Hf3Co6B3Si2Ge [Fmm2]; MVS; density of states within about 0.4 eV of the Fermi energy 0.529 states/eV per atom
trigonal ZrTlLiF₆ [P312]; PBEsol; minimum optical phonon frequency ω_min at the Γ point (imaginary modes negative) 48.11 cm⁻¹; ⟨ε_∞⟩ 2.392; long-wavelength index of refraction (isotropic average) 1.546; n_e − n_o 0.026
orthorhombic Bi₂SrF₁₁ [Ibam]; r2SCAN; interband part of Im ε(ω) at a photon energy of 0.5 eV 0.06; interband part of Im ε(ω) at a photon energy of 0.75 eV 1.7; interband part of Im ε(ω) at a photon energy of 1 eV 1.9; interband part of Im ε(ω) at a photon energy of 1.25 eV 0.59; interband part of Im ε(ω) at a photon energy of 1.5 eV 0.15; interband part of Im ε(ω) at a photon energy of 2 eV 0.01
Ag6HfF12 [R-3]; r2SCAN; magnetic moment per atom 0.1 μ_B/atom